PBEsol predicts that AgCuNiSn (Pmm2) has a unit-cell volume (8 atoms) of 118.4 Å³ and a volume per atom of 14.79 Å³. r2SCAN predicts that VPt3Zn2 (P4/mmm) has a unit-cell volume of 84.79 Å³ and a number of formula units Z of 1. r2SCAN gives Ti3V3Al2C4 (P-3m1) a unit-cell volume of 141.1 Å³ and a number of formula units Z of 1. PET-OMat-S (machine-learned potential) gives Ti2AlN (P6_3/mmc) a unit-cell volume of 106.1 Å³ and a number of atoms in the cell of 8. MACE-MPA-0 (machine-learned potential) predicts that ZrTa2C3 (I4/mmm) has a unit-cell volume of 140.9 Å³ and a number of formula units Z of 2. vdW-DF3-opt2 gives Ca2NH (Fd-3m) a unit-cell volume of 998.4 Å³ and a number of formula units Z of 16. r²SCAN+rVV10 predicts that TlErTe2 (R-3m) has a unit-cell volume (hexagonal axes) of 403.6 Å³ and a number of atoms in the cell of 12. AM05 gives ZnSnBiSb (Cc) a unit-cell volume of 539.0 Å³ and a number of formula units Z of 4. SG4 gives MgTiTa (P4/nmm) a unit-cell volume of 113.5 Å³ and a number of formula units Z of 2. TM predicts that barium carbodiimide (R-3m) has a unit-cell volume (hexagonal axes, Z = 3) of 242.7 Å³ and a volume per atom of 20.22 Å³. PBE0 predicts that CsSCN (Pnma) has a unit-cell volume of 448.0 Å³, a number of atoms in the cell of 16 and a volume per atom of 28.00 Å³. PBE gives TaMo2 (I4/mmm) a unit-cell volume of 99.40 Å³, a number of atoms in the cell of 6 and a volume per atom of 16.57 Å³. r²SCAN+rVV10 gives Hf3Ni2Ge3 (Cmcm) a unit-cell volume (32 atoms) of 503.4 Å³. WC gives WTi2C2Si (P63/mmc) a unit-cell volume of 142.0 Å³ and a number of formula units Z of 2. r²SCAN+rVV10 predicts that MgZn4Se5 (P3m1) has a unit-cell volume (20 atoms) of 463.6 Å³. HSEsol gives Mg8Te7S (P-43m) a unit-cell volume of 2024 Å³ and a number of atoms in the cell of 64.